DFT results

rock-salt ZrC in Fm-3m
functional: PET-OMAD-S (machine-learned potential)
direction-averaged CLTE at 300 K: 4.318 ppm/K
Grüneisen parameter at 300 K: 1.198
CP(T = 300 K): 38.22 J/(mol K)
entropy at 298.15 K: 34.80 J/(mol K)
observed: linear thermal expansion coefficient = 6.7 10⁻⁶/K (face-centred cubic, 293 to 873 K), heat capacity = 38 J/(mol K), standard entropy = 7.96 cal/(mol K) (single crystal, 298.15 K)

V₇P₄ in #12
functional: DFT (r2SCAN)
E_above_hull: 0.0 meV/atom
cohesive energy: 5.11 eV/atom
DOS at the Fermi level: 0.72 per eV per atom
unrenormalized Sommerfeld coefficient γ0: 18.6 mJ/(mol K²)
D_calc: 5.74 g cm⁻³

Mg2Ag3Al in Cmcm
functional: DFT (r2SCAN)
E_above_hull: 76 meV/atom
cohesive energy: 2.71 eV/atom
DOS at the Fermi level: 0.27 per eV per atom
unrenormalized Sommerfeld coefficient γ0: 3.84 mJ/(mol K²)
D_calc: 6.26 g cm⁻³

Ba2Ag(PO4)2 in C2/m
functional: DFT (r2SCAN)
Cv (T = 50 K): 60 J/(mol K)
Cv (T = 100 K): 122 J/(mol K)
Cv (T = 200 K): 190 J/(mol K)
Cv (T = 298 K): 230 J/(mol K)
Cv (T = 600 K): 289 J/(mol K)
Cv (T = 1000 K): 309 J/(mol K)

Al₂PtNiCo₃Ti₃ in #8
functional: PBEsol+DMFT
electronic specific heat coefficient Cel/T: 37.19 mJ/(mol K²)

Ga₄CdAs₄S in #160
functional: DFT (r2SCAN)
Cv (T = 50 K): 71 J/(mol K)
Cv (T = 100 K): 147 J/(mol K)
Cv (T = 200 K): 213 J/(mol K)
Cv (T = 298 K): 232 J/(mol K)
Cv (T = 600 K): 245 J/(mol K)
Cv (T = 1000 K): 248 J/(mol K)

Rb3AcF7 in Cm
functional: DFT (r2SCAN)
E_above_hull: 108 meV/atom
cohesive energy: 4.26 eV/atom
DOS at the Fermi level: 1.14 per eV per atom
unrenormalized Sommerfeld coefficient γ0: 29.5 mJ/(mol K²)
D_calc: 4.04 g cm⁻³
formation energy per atom including spin-orbit coupling: -3.189 eV/atom

melt-quenched amorphous Fe–Co–B (45 at.% Fe, 25 at.% Co and 30 at.% B)
functional: DFT (r2SCAN)
remark: a learned potential made the glass
vibrational entropy (300 K): 2.72 k_B per atom
zero-point vibrational energy: 54.8 meV/atom

CeCu4Al in Cmmm
functional: DFT (r2SCAN)
E_above_hull: 0.0 meV/atom
cohesive energy: 4.12 eV/atom
DOS at the Fermi level: 0.67 per eV per atom
unrenormalized Sommerfeld coefficient γ0: 9.48 mJ/(mol K²)
D_calc: 7.40 g cm⁻³
observed: CeCu4Al (P6/mmm): Sommerfeld coefficient = 1999.8 mJ/(mol K²) (C/T below 1 K)

RhTa₅ in #123
functional: PBEsol+DMFT
electronic specific heat coefficient Cel/T: 12.450 mJ/(mol K²)

Al₅W in #182
functional: DFT (r2SCAN)
vibrational entropy S_vib at T = 50 K: 4.8 J/(mol K)
vibrational entropy S_vib at T = 100 K: 28.8 J/(mol K)
vibrational entropy S_vib at T = 200 K: 88.8 J/(mol K)
vibrational entropy S_vib at T = 298 K: 137.4 J/(mol K)
vibrational entropy S_vib at T = 600 K: 234.6 J/(mol K)
vibrational entropy S_vib at T = 1000 K: 309.6 J/(mol K)

Ni2AgS4 in P2/m
functional: PBEsol+DMFT
electronic specific heat coefficient Cel/T: 3.990 mJ/(mol K²)